Computed values

| crystal | space group | case | method | remark | result |
|---|---|---|---|---|---|
| Cl8HgRb3Tl3 | R-3m, No. 166 | - | r2SCAN+rVV10 | - | band centre from the valence band top (filled shells, Hg 5d) -5.14 eV; electrons per atom (filled shells, Cl 3p) 5.6; band centre from the valence band top (filled shells, Cl 3p) -1.47 eV |
| nickel orthogermanate (210) surface | Fd-3m, No. 227 | - | r2SCAN+U | - | surface energy 1.8 J/m2 |
| AcNbO6Sr2 | P21/c, No. 14 | - | r2SCAN | - | computed least direct gap 3.96 eV; computed band gap with spin-orbit coupling 3.71 eV |
| As2C2NbTa5 | Amm2, No. 38 | - | TM | doubtful: it includes the strain energy of another functional's geometry | formation energy -0.6 eV/atom |
| CdFe3 | P42/mcm, No. 132 | - | r2SCAN | - | density 8.32 g/cm³; energy above competing phases 183 meV/atom; cohesive energy 3.58 eV/atom; states at Fermi level 0.69 per eV per atom |
| BrOPa | C2/m, No. 12 | - | HSE06 | - | computed band gap 1.1 eV |
| fluoroperovskite caesium calcium fluoride | - | point defect Y_Ca, optimal growth conditions for forming the defect | r2SCAN with HSE06 band edges | further charges may be stable | formation energy with Fermi level at valence band top (charge +1) -7.23 eV; formation energy with Fermi level at valence band top (charge -1) 10.48 eV |
| N12P6TeZn4 | I-43m, No. 217 | - | r2SCAN | - | electrons per atom (filled shells, Te 5s) 1.8; band centre from the valence band top (filled shells, Te 5s) -9.90 eV; electrons per atom (filled shells, Te 5p) 5.1; band centre from the valence band top (filled shells, Te 5p) -0.91 eV |
| Hg3Se2Te | Cc, No. 9 | - | r2SCAN+SOC | The undoped crystal's own electrons and holes change the coefficient by 10 μV/K or more up to 10¹⁹ per cm³ at 300 K, up to 10²⁰ at 600 K and up to 10²⁰ at 900 K, and the second set's often at heavier doping and lower temperature too. Those values, of which some even have their sign reversed, hang on the gap, and on giving electrons and holes the same relaxation time. r2SCAN can close a real gap. HSE06 gives these bands a gap of 0.01 eV | undoped conductivity over relaxation time (best conducting, 300 K) 0.86 ×10¹⁸ per Ω m s; undoped conductivity over relaxation time (best conducting, 600 K) 2.2 ×10¹⁸ per Ω m s; undoped conductivity over relaxation time (best conducting, 900 K) 3.9 ×10¹⁸ per Ω m s; undoped conductivity over relaxation time (second, 300 K) 0.78 ×10¹⁸ per Ω m s; undoped conductivity over relaxation time (second, 600 K) 2.1 ×10¹⁸ per Ω m s; undoped conductivity over relaxation time (second, 900 K) 3.8 ×10¹⁸ per Ω m s |
| I41/amd Mo2N(100) on P4mm BaTiO3(210) | - | - | r2SCAN+rVV10 | - | shortest distance across 1.98 Å; interface dipole 0.790 eV |
| HfK2PbTe4 | P2/m, No. 10 | - | r2SCAN+rVV10 | - | computed least direct gap with spin-orbit coupling 0.52 eV |
| H4PdSr | C2/c, No. 15 | - | r2SCAN+rVV10 | - | density 4.60 g/cm³; energy above competing phases 22 meV/atom; cohesive energy 3.10 eV/atom |
| NiV2 | Fmmm, No. 69 | +1% (010) biaxial strain | PBEsol | - | lowest optical phonon at the zone centre (negative if imaginary) 142.8 cm⁻¹ |
| CsF6TiV | Imma, No. 74 | - | r2SCAN+U shifted to the HSE06 gap | - | refractive index at long wavelengths 1.58; electronic permittivity 2.51; refractive index at 589 nm 1.80; birefringence at long wavelengths 0.056; birefringence at 589 nm 0.246; onset of direct absorption at 1 per μm 1.97 eV |
| BaCu2Li | R3m, No. 160 | - | r2SCAN | - | density 4.886 g/cm³; mean distance to the nearest neighbour 2.674 Å; lattice constant a 4.349 Å; lattice constant c 16.89 Å; mean distance from the Li site to its 6 nearest neighbours 2.609 Å |
| AuCaLaRh | Amm2, No. 38 | - | r2SCAN | - | electrons per atom (filled shells, La 5d) 2.2; band centre from the Fermi level (filled shells, La 5d) -2.26 eV; electrons per atom (filled shells, La 4f) 0.2; band centre from the Fermi level (filled shells, La 4f) -1.73 eV; electrons per atom (filled shells, Rh 4d) 8.6; band centre from the Fermi level (filled shells, Rh 4d) -1.96 eV |
| η′-Cu6Sn5(100) on top of cubic BaNbO3(110) | - | - | r2SCAN+rVV10 | - | work of separation 1.10 J/m²; shortest distance across 1.98 Å; contact potential 1.53 eV |
| titanium | P6/mmm, No. 191 | uniaxial [1-100] strain of +2.4% | LDA | doubtful: the average over energy may be far from the value at the Fermi level itself, and can even change the other way | density of states within about 0.2 eV of the Fermi level 1.005 states/eV per atom |
| CaInPd | Pnma, No. 62 | aluminum dissolved at low concentration | r2SCAN | it replaces In | heat of solution at saturation 0.11 eV; change of volume -6.8 Å³ per solute atom |
| NaAgCdPbO4 | I-4 | - | HSE06 | - | volume 17 Å³/atom |
| I4Li2Sr | C2/m, No. 12 | - | HSE06 | - | computed least direct gap 5.08 eV; computed band gap with spin-orbit coupling 4.76 eV; computed least direct gap with spin-orbit coupling 4.80 eV |
| Br3PSr3 | I4132, No. 214 | - | r2SCAN+rVV10 | - | highest phonon frequency 277 cm-1; highest longitudinal phonon frequency at gamma 277 cm-1; mean phonon frequency 120 cm-1; Debye temperature of the mean phonon frequency 230 K; widest phonon gap 52 cm-1; zero point energy 22.3 meV/atom |
| C2CoMnY | I-4m2, No. 119 | - | r2SCAN | - | colour CIELAB (L*) 76; colour CIELAB (a*) -2; colour CIELAB (b*) 8; colour CIELAB (C*) 9 |
| nitratine (nitrate of soda) | R-3c, No. 167 | - | r2SCAN | - | mean on site force constant (Na) 52 N/m; mean on site force constant (N) 960 N/m; mean on site force constant (O) 383 N/m |